{"formula": "Cu1 Pd1 Zn1", "sg": "I4mm", "xc": "AM05", "volume of the unit cell [Å³]": 77.86, "number of formula units Z": 2, "volume per atom [Å³]": 12.98}
{"formula": "Ga2 N1 P1", "sg": "R3m", "xc": "r²SCAN", "unit-cell volume (hexagonal axes) [Å³]": 374.0, "number of formula units Z": 6, "volume per atom [Å³]": 15.58}
{"formula": "Ni2Ge", "sg": "P-62m", "xc": "LDA", "volume of the conventional unit cell [Å³]": 100.8, "number of formula units Z": 3}
{"formula": "N2 Ti1 V1 W2", "sg": "Imm2", "xc": "r2SCAN+SOC", "volume of the unit cell (12 atoms) [Å³]": 137.6}
{"formula": "RbYGeS3", "sg": "P21/m", "xc": "r2SCAN+rVV10", "unit cell volume [Å³]": 331.4, "number of formula units Z": 2}
{"formula": "Pd3In", "sg": "Pm-3m", "xc": "OFR2", "unit cell volume [Å³]": 62.87, "number of formula units Z": 1}
{"formula": "Ca3 Mg1 S4", "sg": "Cmmm", "xc": "r²SCAN", "cell volume (16 atoms) [Å³]": 348.6}
{"formula": "K2 O6 Sb2 Th1", "sg": "P3̄m1", "xc": "r2SCAN+rVV10", "volume of the unit cell [Å³]": 231.4, "number of formula units Z": 1}
{"formula": "C1 Mn1 Na3 O7 Si1", "sg": "P2₁/m", "xc": "r2SCAN+U", "unit-cell volume (Z = 2) [Å³]": 300.3, "volume per atom [Å³]": 11.55}
{"formula": "ThCoSi", "sg": "I41md", "xc": "GGA-PBEsol", "cell volume [Å³]": 223.2, "number of formula units Z": 4}
{"formula": "CuPt-ordered In₀.₅Ga₀.₅Sb", "xc": "GGA-PBEsol", "unit cell volume (hexagonal axes) [Å³]": 379.2, "number of atoms in the cell": 12}
{"formula": "C₄H₅ClN₂O₄", "sg": "P2₁/c", "xc": "r2SCAN+rVV10", "unit cell volume (Z = 4) [Å³]": 627.8, "volume per atom [Å³]": 9.810}